Computed values

With r2SCAN+rVV10 with HSE06 band edges, we obtain for R-3m LiCoO2(0001) on Pca21 HfO2(110), fit 2 a valence band offset ΔE_v (positive if lower in HfO₂) of 1.11 eV and a conduction band offset ΔE_c (positive if lower in HfO₂) of -0.678 eV.
With HSE06 hybrid DFT, we obtain for ZnSnP₂ (100) (I4̄2d) with an InGaP₂ (001) (P4̄m2) [zincblende (100)] overlayer, coincidence cell 2 (remark: not checked against measurements) a valence band offset ΔE_v (positive if lower in ZnSnP₂) of -0.06 eV and a conduction band offset ΔE_c (positive if lower in ZnSnP₂) of 0.01 eV.
With r2SCAN+rVV10 with HSE06 band edges, we obtain for ZnO (112̄0) (P6₃mc) with a Rh₂O₃ (100) (Pbcn) overlayer a valence band offset ΔE_v (positive if lower in ZnO) of 1.14 eV and a conduction band offset ΔE_c (positive if lower in ZnO) of 1.18 eV.
Calculations on Fd-3m Bi2Sn2O7(110) on Fm-3m PbS(110) with r2SCAN+rVV10 with HSE06 band edges yield a valence band offset ΔE_v (positive if lower in PbS) of -3.08 eV.
Calculations on AlF₃ (011̄2) (R3̄c) with a SrWO₄ (101) (I4₁/a) overlayer with r2SCAN+rVV10 with HSE06 band edges yield a valence band offset ΔE_v (positive if lower in AlF₃) of 3.14 eV and a conduction band offset ΔE_c (positive if lower in AlF₃) of -1.66 eV.
Calculations on OsAl₂ (110) (I4/mmm) with a LaCuOSe (100) (P4/nmm) overlayer with r2SCAN+rVV10 with HSE06 band edges yield a valence band offset ΔE_v (positive if lower in OsAl₂) of -0.76 eV and a conduction band offset ΔE_c (positive if lower in OsAl₂) of 0.83 eV.
With r2SCAN+rVV10 with HSE06 band edges, we obtain for KNdS₂ (0001) (R3̄m) with a BeTe (110) (F4̄3m) overlayer, coincidence cell 2 (remark: 4f levels left out) a valence band offset ΔE_v (positive if lower in KNdS₂) of -1.71 eV and a conduction band offset ΔE_c (positive if lower in KNdS₂) of -2.40 eV.
With r2SCAN+rVV10 with HSE06 band edges, we obtain for P63/mmc MoSe2(0001) on Fm-3m SrF2(110) a valence band offset ΔE_v (positive if lower in SrF₂) of 3.31 eV and a conduction band offset ΔE_c (positive if lower in SrF₂) of -4.36 eV.